Calculated properties

Q: What does G0W0 with spin-orbit coupling give for Zn₂ScSbO₆ in R3?
A: The calculated band gap is 5.0 eV.

Task: estimate the HSE06 result for BaGdCl₅ in C2/c.
Answer: calculated band gap 5.2 eV

Q: What does r2SCAN give for Cs₂AgSc₃F₁₂ in R3̄m?
A: The calculated band gap is 4.0 eV.

Experimentally, PtS2 (P-3m1) at ambient pressure has a band gap of 0.95 eV (layer-type structure).
Task: estimate the M06-SX result for 1T-PtS2 in P-3m1 (at 3 GPa).
Answer: calculated band gap 0.8 eV

Task: estimate the QSGW result for NaRhS₂ in R3̄m.
Answer: calculated band gap 2.2 eV

Task: estimate the HSE06 result for ThCr2Si2-type TlCo₂S₂ in I4/mmm.
Answer: calculated band gap 0.0 eV

Task: estimate the HSE06 result for SrPtIrO₆ in P312.
Answer: calculated band gap 1.4 eV

Q: What does r2SCAN give for ThPuH₅ in P4/mmm?
A: The calculated band gap is 0.0 eV.

Task: estimate the GW (G0W0 from r²SCAN) result for CaP2N4 in Cc.
Answer: calculated band gap 5.9 eV

Task: estimate the HSE06 result for FeNiP₄ in P2/m.
Answer: calculated band gap 0.0 eV

Task: estimate the HSE06 result for LuInN₂ in R3̄m.
Answer: calculated band gap 2.6 eV

Q: What does r2SCAN give for EuSiN2 in I-42d?
A: The calculated band gap is 0.8 eV.

Task: estimate the HSE06 result for hexagonal BaH₂.
Answer: calculated band gap 2.7 eV

Task: estimate the r2SCAN result for Pt5AgAs in P4/mmm.
Answer: calculated band gap 0.0 eV

Q: What does r²SCAN+rVV10 give for the (11-20) surface of SrCaAg2As2 in P-3m1 (4.5 Å film)?
A: The calculated band gap is 0.4 eV.

In the lab, Nb2InC (P63/mmc) shows a band gap of 0 eV (a metal, no gap).
Q: What does r2SCAN give for Nb₂InC in R3m?
A: The calculated band gap is 0.0 eV.